Within r²SCAN, Rh2TbSi2 (space group I4/mmm) is found to have a resistivity times mean free path along worst axis of 19.1 ×10⁻¹⁶ Ω m². Na<sub>2</sub>TiSnF<sub>8</sub> (sodium titanium tin fluoride) (space group Cmmm) was studied in r²SCAN, where its mean Bader basin volume (Na) equals 8.4 Å³, its mean Bader basin volume (Ti) equals 6.5 Å³, its mean Bader basin volume (Sn) equals 21.2 Å³ and its mean Bader basin volume (F) equals 16.7 Å³. Within r2SCAN+rVV10, USr2Tl3Te6 (space group C2/m) is found to have an energy above hull of 18 meV/atom, a cohesive energy of 3.73 eV/atom, a density of 6.79 g/cm³ and a formation energy with spin-orbit coupling of -1.037 eV/atom. Ca<sub>6</sub>CoC<sub>2</sub>N<sub>7</sub> (space group P2<sub>1</sub>2<sub>1</sub>2) (absolute temperature 600 K) was studied in r²SCAN, where its isochoric heat capacity equals 2.53 MJ/(m³ K) and its heat capacity weighted anharmonic linewidth percent of frequency equals 6.7. Au<sub>4</sub>Ga<sub>3</sub>RhO<sub>8</sub> (gold gallium rhodium oxide) (space group P6<sub>3</sub>/mmc) was studied in HSE06, where its computed band gap equals 1.10 eV. Within r2SCAN+SOC, conduction-band electrons in Pd<sub>2</sub>Ni<sub>2</sub>Ti<sub>2</sub>HfAs<sub>4</sub> (space group Pm) (remark: The undoped crystal's own electrons and holes change the coefficient by 10 μV/K or more up to 10²¹ per cm³ at 300 K, up to 10²¹ at 600 K and up to 10²¹ at 900 K, and the second set's often at heavier doping and lower temperature too. Those values, of which some even have their sign reversed, hang on the overlap, and on giving electrons and holes the same relaxation time. r2SCAN can close a real gap. HSE06 gives these bands no gap) is found to have a highest power factor over relaxation time (300 K) of 9.2 ×10¹⁰ W/(m K² s), a highest power factor over relaxation time (600 K) of 7.4 ×10¹⁰ W/(m K² s) and a highest power factor over relaxation time (900 K) of 2.3 ×10¹⁰ W/(m K² s). Hf4FeSi (space group P4/mcc) was studied in r²SCAN, where its net moment equals 0.14 μB per atom. intermetallic Sc<sub>3</sub>WMn<sub>8</sub> (space group P1) was studied in r²SCAN, where its elastic constant (C11) equals 176 GPa, its elastic constant (C12) equals 28.9 GPa, its elastic constant (C13) equals 31.0 GPa, its elastic constant (C22) equals 165 GPa, its elastic constant (C23) equals 19.1 GPa and its elastic constant (C33) equals 166 GPa. Within r2SCAN+rVV10, BaYAuTe<sub>3</sub> (barium yttrium gold telluride) (space group C2/m) is found to have an energy above hull of 89 meV/atom, a cohesive energy of 4.35 eV/atom, a density of 6.85 g/cm³ and a formation energy with spin-orbit coupling of -1.350 eV/atom. intermetallic Gd<sub>7</sub>Rh<sub>3</sub> (space group P6<sub>3</sub>mc) was studied in r²SCAN, where its magnetisation equals 2.37 T and its spin polarisation at Fermi level equals 49 %. Within r²SCAN, neutral antisite Hf on the vanadium sublattice (site 2 of 2) in intermetallic HfV<sub>6</sub>Ga<sub>6</sub> (space group Immm) (26-atom supercell, elemental reference states) is found to have a defect formation energy of 0.92 eV. As measured, Pb3O4 (minium, P42/mbc) has a density of 8.926 g/cm³ (298 K, X-ray density). As measured, Pb3O4 (red lead, P42/mbc) has a band gap of 2.14 eV. Pb3O4 (space group Pbam) was studied in HSE06, where its computed least direct gap equals 2.65 eV, its computed band gap with spin-orbit coupling equals 2.00 eV, its density equals 9.31 g/cm³ and its energy above competing phases equals 54 meV/atom. Within rVV10, half-Heusler TiCoSb (space group F-43m) is found to have a net moment of 0.00 μB per atom. Within PBEsol, MgScS2 (space group R-3m) (remark: without LO-TO splitting) is found to have a top optical phonon of 309 cm⁻¹. intermetallic MnFeIr<sub>4</sub>Co<sub>2</sub> (space group Pmmm) (m/n superlattice, m = 1, n = 1) was studied in r2SCAN+rVV10, where its net moment equals 0.99 μB per atom. PtMnGeO<sub>6</sub> (space group P-31c) was studied in r2SCAN+U, where its density equals 7.97 g/cm³.